Computed values

crystal & space group & functional & remark & net moment [μB/formula unit] \\
\hline
rock-salt yttrium monotelluride & - & r²SCAN & - & 0.00 \\
LiMn$_3$Te$_4$ & R$\bar{3}$m, rhombohedral & r²SCAN & - & 4.17 \\
MgMnCr$_4$Se$_8$ & F$\bar{4}$3m, cubic & r²SCAN & - & 17.00 \\
Sb$_3$TeI$_4$Cl$_3$ & P3m1, trigonal & vdW-DF3-opt2 & - & 0.00 \\
Mg$_2$Pd$_2$Si & C2/c, monoclinic & r²SCAN & - & 0.00 \\
Y$_2$N & R$\bar{3}$m, rhombohedral & r²SCAN+rVV10 & - & 0.00 \\
SrAuH & P4/nmm, tetragonal & r²SCAN & - & 0.00 \\
Ti$_2$MoN$_4$ & Pmma, orthorhombic & r²SCAN & - & 0.00 \\
MnPtNi$_2$ & P4/mmm, tetragonal & PBEsol+SOC & - & 4.51 \\
MnPt6Si & P4/mmm & PBEsol & not the ground state & 0.00 \\
NbCl4 & C2/m & r²SCAN+rVV10 & - & 0.00 \\
CeAu2Sn2 & I4/mmm & HSE06 & doubtful; another spin order may be lower & 1.03 \\
hexagonal molybdenum ditelluride & - & vdW-DF-cx & - & 0.00 \\
MgAl$_2$Te$_2$Se$_2$ & R$\bar{3}$m, rhombohedral & r²SCAN+rVV10 & - & 0.00 \\
Mn$_2$Sn & P31m, trigonal & r²SCAN & - & 0.00 \\
VRuF$_6$ & R$\bar{3}$, rhombohedral & r²SCAN & - & 1.00 \\